compound	symmetry	method	remark	result
Tutton salt Tl2Ni(SO4)2·6H2O	-	r²SCAN+U	-	vibrational entropy (50 K) 90 J/(mol K); vibrational entropy (100 K) 202 J/(mol K); vibrational entropy (200 K) 384 J/(mol K); vibrational entropy (298 K) 533 J/(mol K); vibrational entropy (600 K) 877 J/(mol K); vibrational entropy (1000 K) 1184 J/(mol K)
Sr3In2Sn	Cmmm	r2SCAN	-	energy above hull 96 meV/atom; cohesive energy 2.83 eV/atom; states at Fermi level 0.30 per eV per atom; unenhanced Sommerfeld coefficient 4.26 mJ/(mol K²); density 5.08 g/cm³; formation energy with spin-orbit coupling -0.595 eV/atom
Hf3Zr3GaSb2	P-62m	r2SCAN	-	energy above hull 0.0 meV/atom; cohesive energy 5.60 eV/atom; states at Fermi level 0.30 per eV per atom; unenhanced Sommerfeld coefficient 6.48 mJ/(mol K²); density 9.62 g/cm³; formation energy with spin-orbit coupling -0.700 eV/atom
BaSrCu2	P63mc	r²SCAN+rVV10	-	energy above hull 5 meV/atom; cohesive energy 3.14 eV/atom; states at Fermi level 0.46 per eV per atom; unenhanced Sommerfeld coefficient 4.32 mJ/(mol K²); density 4.49 g/cm³
CsLaFe4P4	P4/mmm	r2SCAN	-	energy above hull 2 meV/atom; cohesive energy 4.39 eV/atom; states at Fermi level 0.28 per eV per atom; unenhanced Sommerfeld coefficient 6.6 mJ/(mol K²); density 5.32 g/cm³
amorphous indium tin zinc oxide (Sn/(In+Sn+Zn) = 0.34, Zn/(In+Sn+Zn) = 0.32)	-	r²SCAN+rVV10	a learned potential made the glass	vibrational entropy at 300 K 2.61 k_B per atom; zero-point energy 62.6 meV/atom
Ru3Co2Rh3	Pmm2	PBEsol+DMFT	-	electronic heat capacity coefficient γ 40.832 mJ/(mol K²)
La4MgRh	F-43m	r2SCAN	-	energy above hull 0.0 meV/atom; cohesive energy 4.20 eV/atom; states at Fermi level 0.87 per eV per atom; unenhanced Sommerfeld coefficient 12.30 mJ/(mol K²); density 6.07 g/cm³